Computed values

Q: What does DFT-r2SCAN give for La2RhCuGe2 [P-6m2, No. 187]?
A: The EFG Vzz (Cu) is 6.03 ×10²¹ V/m², the EFG asymmetry (Cu) is 0.00, the modulus of the copper nuclear quadrupole coupling e²Qq/h is 32.1 MHz and the highest-frequency Cu NQR line is 16.0 MHz.

Task: estimate the DFT-r2SCAN result for Pd2Zn3Al2 [C2/m, No. 12].
Answer: EFG Vzz (Pd) 3.20 ×10²¹ V/m², EFG asymmetry (Pd) 0.82, modulus of the palladium nuclear quadrupole coupling e²Qq/h 51.0 MHz, highest-frequency Pd NQR line 13.9 MHz, EFG Vzz (Al) -0.96 ×10²¹ V/m² and EFG asymmetry (Al) 0.53

Q: What does DFT-r2SCAN give for V6Mo5Al [Immm, No. 71]?
A: The EFG Vzz (Al) is 0.35 ×10²¹ V/m², the EFG asymmetry (Al) is 0.13, the modulus of the aluminum nuclear quadrupole coupling e²Qq/h is 1.23 MHz and the highest-frequency Al NQR line is 0.368 MHz.

Q: What does r2SCAN+U+rVV10 give for V2IBr5 [P1]?
A: The EFG Vzz (I) is -31.3 ×10²¹ V/m², the EFG asymmetry (I) is 0.57, the modulus of the iodine nuclear quadrupole coupling e²Qq/h is 520 MHz and the highest-frequency I NQR line is 148 MHz.

Q: What does r2SCAN+rVV10 give for U(HPO3)2 [P-3m1, No. 164]?
A: The EFG Vzz (O) is 8.44 ×10²¹ V/m², the EFG asymmetry (O) is 0.05, the modulus of the oxygen nuclear quadrupole coupling e²Qq/h is 5.23 MHz and the highest-frequency O NQR line is 1.57 MHz.

Q: What does DFT-r2SCAN give for Sc12Fe6Sb [Im-3, No. 204]?
A: The EFG Vzz (Sc) is -3.16 ×10²¹ V/m², the EFG asymmetry (Sc) is 0.55, the modulus of the scandium nuclear quadrupole coupling e²Qq/h is 16.8 MHz, the highest-frequency Sc NQR line is 3.49 MHz, the EFG Vzz (Fe) is -4.34 ×10²¹ V/m² and the EFG asymmetry (Fe) is 0.28.

Q: What does DFT-r2SCAN give for BaAl(BO3)F2 [P-62c, No. 190]?
A: The EFG Vzz (O) is 6.52 ×10²¹ V/m², the EFG asymmetry (O) is 0.29, the modulus of the oxygen nuclear quadrupole coupling e²Qq/h is 4.03 MHz, the highest-frequency O NQR line is 1.19 MHz, the EFG Vzz (F) is 4.66 ×10²¹ V/m² and the EFG asymmetry (F) is 0.00.

Task: estimate the r2SCAN+rVV10 result for Ba7Sb4O [C2/m, No. 12].
Answer: EFG Vzz (O) -4.03 ×10²¹ V/m², EFG asymmetry (O) 0.29, modulus of the oxygen nuclear quadrupole coupling e²Qq/h 2.50 MHz and highest-frequency O NQR line 0.737 MHz

Task: estimate the DFT-r2SCAN result for CuInO(PO4) [Pnma].
Answer: EFG Vzz (Cu) -11.7 ×10²¹ V/m², EFG asymmetry (Cu) 0.14, modulus of the copper nuclear quadrupole coupling e²Qq/h 62.2 MHz, highest-frequency Cu NQR line 31.2 MHz, EFG Vzz (In) -6.12 ×10²¹ V/m² and EFG asymmetry (In) 0.69

Q: What does r2SCAN+rVV10 give for LiPdCl4 [P-1, No. 2]?
A: The EFG Vzz (Li) is 0.034 ×10²¹ V/m², the EFG asymmetry (Li) is 0.83, the modulus of the lithium nuclear quadrupole coupling e²Qq/h is 0.033 MHz and the highest-frequency Li NQR line is 0.018 MHz.

Q: What does DFT-r2SCAN give for La5Sn3Br [P63/mcm]?
A: The EFG Vzz (Sn) is 8.65 ×10²¹ V/m², the EFG asymmetry (Sn) is 0.01, the EFG Vzz (Br) is -2.27 ×10²¹ V/m², the EFG asymmetry (Br) is 0.00, the modulus of the bromine nuclear quadrupole coupling e²Qq/h is 17.0 MHz and the highest-frequency Br NQR line is 8.48 MHz.

Task: estimate the r2SCAN+rVV10 result for RbLiHgBr4 [P2_1/m, No. 11].
Answer: EFG Vzz (Rb) -1.13 ×10²¹ V/m², EFG asymmetry (Rb) 0.30, modulus of the rubidium nuclear quadrupole coupling e²Qq/h 3.65 MHz, highest-frequency Rb NQR line 1.85 MHz and EFG Vzz (Li) -0.022 ×10²¹ V/m²

Task: estimate the DFT-r2SCAN result for Y2Mg [Cmcm, No. 63].
Answer: EFG Vzz (Mg) -0.23 ×10²¹ V/m², EFG asymmetry (Mg) 0.17, modulus of the magnesium nuclear quadrupole coupling e²Qq/h 1.09 MHz and highest-frequency Mg NQR line 0.325 MHz

Task: estimate the DFT-r2SCAN result for Y3Rh2Sn3 [Cmcm, No. 63].
Answer: EFG Vzz (Rh) 7.57 ×10²¹ V/m² and EFG asymmetry (Rh) 0.15

Task: estimate the r2SCAN+rVV10 result for Ba4PI2Br [P2/m, No. 10].
Answer: EFG Vzz (P) -0.75 ×10²¹ V/m², EFG asymmetry (P) 0.21, EFG Vzz (Br) -1.30 ×10²¹ V/m², EFG asymmetry (Br) 0.43, modulus of the bromine nuclear quadrupole coupling e²Qq/h 9.74 MHz and highest-frequency Br NQR line 5.01 MHz

Q: What does r2SCAN+rVV10 give for OsOF5 [Pnma]?
A: The EFG Vzz (O) is -8.40 ×10²¹ V/m², the EFG asymmetry (O) is 0.00, the modulus of the oxygen nuclear quadrupole coupling e²Qq/h is 5.20 MHz and the highest-frequency O NQR line is 1.56 MHz.

Task: estimate the r2SCAN+rVV10 result for Gd5Bi3 [P6_3/mcm, No. 193].
Answer: EFG Vzz (Bi) 16.7 ×10²¹ V/m², EFG asymmetry (Bi) 0.14, modulus of the bismuth nuclear quadrupole coupling e²Qq/h 170 MHz and highest-frequency Bi NQR line 28.3 MHz

Q: What does DFT-r2SCAN give for MgAg4Zn2Ga2 [C2/m]?
A: The EFG Vzz (Mg) is 0.67 ×10²¹ V/m², the EFG asymmetry (Mg) is 0.83, the modulus of the magnesium nuclear quadrupole coupling e²Qq/h is 3.22 MHz, the highest-frequency Mg NQR line is 0.877 MHz, the EFG Vzz (Zn) is -1.27 ×10²¹ V/m² and the EFG asymmetry (Zn) is 0.72.

Task: estimate the DFT-r2SCAN result for LaIrCuGa5 [Imm2, No. 44].
Answer: EFG Vzz (La) 10.3 ×10²¹ V/m², EFG asymmetry (La) 0.20, modulus of the lanthanum nuclear quadrupole coupling e²Qq/h 51.2 MHz, highest-frequency La NQR line 10.9 MHz, EFG Vzz (Cu) 1.35 ×10²¹ V/m² and EFG asymmetry (Cu) 0.90

Q: What does r2SCAN+rVV10 give for Rb3Sc3HfS8 [R-3m, No. 166]?
A: The EFG Vzz (Rb) is -8.38 ×10²¹ V/m², the EFG asymmetry (Rb) is 0.54, the modulus of the rubidium nuclear quadrupole coupling e²Qq/h is 27.0 MHz, the highest-frequency Rb NQR line is 14.2 MHz, the EFG Vzz (Sc) is -0.55 ×10²¹ V/m² and the EFG asymmetry (Sc) is 0.63.

Task: estimate the r2SCAN+rVV10 result for C7H8CuIN2O2 [P-1].
Answer: EFG Vzz (Cu) -5.83 ×10²¹ V/m², EFG asymmetry (Cu) 0.12, modulus of the copper nuclear quadrupole coupling e²Qq/h 31.0 MHz, highest-frequency Cu NQR line 15.5 MHz, EFG Vzz (I) 26.3 ×10²¹ V/m² and EFG asymmetry (I) 0.45

Q: What does r2SCAN+rVV10 give for ordered Rb1.5Na0.5AgAs [Pm, No. 6]?
A: The EFG Vzz (Na) is 0.93 ×10²¹ V/m², the EFG asymmetry (Na) is 0.60, the modulus of the sodium nuclear quadrupole coupling e²Qq/h is 2.33 MHz, the highest-frequency Na NQR line is 1.23 MHz, the EFG Vzz (Ag) is -20.4 ×10²¹ V/m² and the EFG asymmetry (Ag) is 0.24.

Q: What does DFT-r2SCAN give for La2Rh3AgSn4 [P-4m2]?
A: The EFG Vzz (La) is 5.23 ×10²¹ V/m², the EFG asymmetry (La) is 0.54, the modulus of the lanthanum nuclear quadrupole coupling e²Qq/h is 26.1 MHz, the highest-frequency La NQR line is 5.42 MHz, the EFG Vzz (Ag) is 3.33 ×10²¹ V/m² and the EFG asymmetry (Ag) is 0.00.

Q: What does DFT-r2SCAN give for LaRhGa2Al4 [P4/mmm]?
A: The EFG Vzz (La) is 8.50 ×10²¹ V/m², the EFG asymmetry (La) is 0.00, the modulus of the lanthanum nuclear quadrupole coupling e²Qq/h is 42.4 MHz, the highest-frequency La NQR line is 9.08 MHz, the EFG Vzz (Rh) is 1.15 ×10²¹ V/m² and the EFG asymmetry (Rh) is 0.00.

Task: estimate the DFT-r2SCAN result for V6AuSb [Pm-3, No. 200].
Answer: EFG Vzz (V) 2.65 ×10²¹ V/m², EFG asymmetry (V) 0.49, modulus of the vanadium nuclear quadrupole coupling e²Qq/h 3.33 MHz, highest-frequency V NQR line 0.696 MHz, EFG Vzz (Sb) 2.30 ×10²¹ V/m² and EFG asymmetry (Sb) 0.00

Task: estimate the DFT-r2SCAN result for La2MgPt3Sn4 [P-4m2, No. 115].
Answer: EFG Vzz (La) 6.89 ×10²¹ V/m², EFG asymmetry (La) 0.04, modulus of the lanthanum nuclear quadrupole coupling e²Qq/h 34.3 MHz, highest-frequency La NQR line 7.36 MHz, EFG Vzz (Mg) -0.80 ×10²¹ V/m² and EFG asymmetry (Mg) 0.00

Q: What does DFT-r2SCAN give for BaMgSi [Pnma, No. 62]?
A: The EFG Vzz (Ba) is 9.72 ×10²¹ V/m², the EFG asymmetry (Ba) is 0.30, the modulus of the barium nuclear quadrupole coupling e²Qq/h is 55.5 MHz, the highest-frequency Ba NQR line is 28.1 MHz, the EFG Vzz (Mg) is 0.73 ×10²¹ V/m² and the EFG asymmetry (Mg) is 0.43.

Q: What does DFT-r2SCAN give for RbAsF6 [R-3, No. 148]?
A: The EFG Vzz (Rb) is 1.18 ×10²¹ V/m², the EFG asymmetry (Rb) is 0.00, the modulus of the rubidium nuclear quadrupole coupling e²Qq/h is 3.80 MHz, the highest-frequency Rb NQR line is 1.90 MHz, the EFG Vzz (As) is -0.37 ×10²¹ V/m² and the EFG asymmetry (As) is 0.00.

Task: estimate the DFT-r2SCAN result for Hf2Co2PdAl5 [P4/mbm, No. 127].
Answer: EFG Vzz (Hf) -31.7 ×10²¹ V/m², EFG asymmetry (Hf) 0.11, modulus of the hafnium nuclear quadrupole coupling e²Qq/h 2582 MHz, highest-frequency Hf NQR line 553 MHz, EFG Vzz (Co) 3.08 ×10²¹ V/m² and EFG asymmetry (Co) 0.24

Task: estimate the DFT-r2SCAN result for Rh3IrB3 [R-3, No. 148].
Answer: EFG Vzz (Rh) -3.13 ×10²¹ V/m², EFG asymmetry (Rh) 0.77, EFG Vzz (B) -0.64 ×10²¹ V/m², modulus of the boron nuclear quadrupole coupling e²Qq/h 0.625 MHz and highest-frequency B NQR line 0.331 MHz

Task: estimate the DFT-r2SCAN result for HgIr(PO4)2 [C2/m, No. 12].
Answer: EFG Vzz (P) -0.89 ×10²¹ V/m²

Task: estimate the DFT-r2SCAN result for Na2LiBe2F7 [P-42_1m, No. 113].
Answer: EFG Vzz (Na) -0.71 ×10²¹ V/m², EFG asymmetry (Na) 0.40, modulus of the sodium nuclear quadrupole coupling e²Qq/h 1.79 MHz, highest-frequency Na NQR line 0.916 MHz, EFG Vzz (Li) 0.029 ×10²¹ V/m² and EFG asymmetry (Li) 0.00